HSE06 hybrid DFT run on (110)-oriented 3C-CSi surface, terminated by CSi over CSi, from the bulk band edges finished: surface ionization energy = 6.57 eV [measured: CSi (cubic, F-43m): surface ionisation energy 7 eV (photoemission threshold)]
r2SCAN+SOC run on Au₃Rb₂Tl [Pmma] (remark: The undoped crystal's own electrons and holes change the coefficient by 10 μV/K or more up to 10²⁰ per cm³ at 300 K, up to 10²⁰ at 600 K and up to 10²¹ at 900 K, and the second set's often at heavier doping and lower temperature too. Those values, of which some even have their sign reversed, hang on the overlap, and on giving electrons and holes the same relaxation time. r2SCAN can close a real gap. HSE06 gives these bands no gap) finished: undoped Seebeck coefficient with scattering by density of states (300 K) = -1 μV/K, undoped Seebeck coefficient with scattering by density of states (600 K) = -9 μV/K, undoped Seebeck coefficient with scattering by density of states (900 K) = -10 μV/K
r2SCAN meta-GGA run on SnV₃ [Pm-3n] (remark: The state that began with all its spins parallel has lost its moments, and lies 55 meV per spin above this order in r2SCAN, which is far less than parallel spins do in the model. So its spins don't follow the model, and none of these values can be relied on) finished: mean field temperature = 1030 K, Curie Weiss temperature = -2520 K, magnon bandwidth = 497 meV, fastest magnon speed = 130 km/s
r2SCAN+rVV10 run on cubic CuI (100) on top of MgSiAs₂ (001), fit 2 (remark: not checked against measurements) finished: valence offset (film less substrate) = 1.13 eV, conduction offset (film less substrate) = 1.22 eV
r2SCAN+rVV10 with HSE06 band edges run on V₃S (101) contact on TiO₂ (101) (P4₂/mnm) (remark: this method failed a lab check: a barrier's change between two metals on one substrate) finished: electron barrier = 0.48 eV, hole barrier = 2.89 eV
r2SCAN+rVV10 run on AsBiK₂Zn₂ [P-6m2] finished: field gradient Vzz (K) = -0.68 ×10²¹ V/m², field gradient's asymmetry (K) = 0.00, quadrupole coupling size (K) = 0.992 MHz, highest NQR line (K) = 0.496 MHz, field gradient Vzz (Bi) = -11.1 ×10²¹ V/m², field gradient's asymmetry (Bi) = 0.00
HSE06 hybrid DFT run on HfO2 [Pca21], B on O's site, site 4a at 0.13 0.43 0.36 (remark: further charges may be stable) finished: transition level above valence band (0/-1) = 4.20 eV, transition level below conduction band (0/-1) = 1.89 eV, transition level above valence band (-1/-3) = 4.57 eV, transition level below conduction band (-1/-3) = 1.51 eV
r2SCAN meta-GGA run on Pt₂Y₃Zn₄ [C2/m] finished: volume = 19.7 Å³ per atom
r2SCAN meta-GGA run on AlHg₂LiSe₄ [I-4], under biaxial strain of +1% in the (110) plane finished: lowest optical phonon at the zone centre (negative if imaginary) = 27.95 cm⁻¹
r2SCAN+rVV10 with HSE06 band edges run on KS₂Tb [R-3m], Mg_Tb defect finished: emission width at 300 K (electron capture at charge 0) = 0.52 eV
HSEsol run on CoGe₂ [C2/m] finished: density of states within about 0.2 eV of the Fermi level = 0.327 states/eV per atom
GGA-PBEsol run on Ga₂SSeTe₂Zn [P1] finished: lowest optical phonon at the zone centre (negative if imaginary) = 63.59 cm⁻¹
PET-OMat-S (machine-learned potential) run on Ru₃Ti [Pm-3m] finished: shear modulus (Hill average) = 92.95 GPa, Young's modulus (Hill average) = 244.5 GPa, elastic constant C11 = 303.7 GPa, elastic constant C12 = 179.0 GPa, elastic constant C44 = 121.5 GPa, Poisson's ratio (Hill average) = 0.315
r2SCAN meta-GGA run on Ga₅PtTi₆ [Immm] finished: net moment = 0.00 μB per atom
r2SCAN meta-GGA run on AlFeHfNi [F-43m] finished: elastic constant (C11) = 254 GPa, elastic constant (C12) = 108 GPa, elastic constant (C44) = 95.9 GPa
HSE06 hybrid DFT run on BaFeP₂Rh [I-4m2], +0.5% [001] uniaxial strain finished: lowest optical phonon at the zone centre (negative if imaginary) = 85.77 cm⁻¹
r2SCAN meta-GGA run on Ag2Ga [Cmc21] finished: mean Bader basin volume (Ag) = 17.8 Å³, mean Bader basin volume (Ga) = 15.2 Å³
r2SCAN meta-GGA run on YPd2Ga3 [P6/mmm] finished: resistivity times mean free path along worst axis = 13.3 ×10⁻¹⁶ Ω m²
r2SCAN+rVV10 run on SnSe [P21/m] finished: elastic constant (C46) = 2.8 GPa
r2SCAN+rVV10 run on Sm2SiAt2 [R-3m] (remark: 4f levels left out) finished: energy above hull = 0.0 meV/atom, density = 7.08 g/cm³, formation energy with spin-orbit coupling = -1.119 eV/atom
r2SCAN+rVV10 run on WPdNi4 [F-43m], neutral W vacancy, 24-atom cell, from the pure elements finished: defect formation energy = 3.10 eV
DFT-LDA run on (100)-oriented As₂CuU surface [P4/nmm], 7.8-Å-thick slab finished: work function = 4.40 eV
HSE06 hybrid DFT run on CaSe₅Zn₄ [I-4m2] finished: lowest optical phonon at the zone centre (negative if imaginary) = 28.32 cm⁻¹
DFT-LDA run on CdB2O3F2 [P31m] finished: mean electron mass = 0.53 electron masses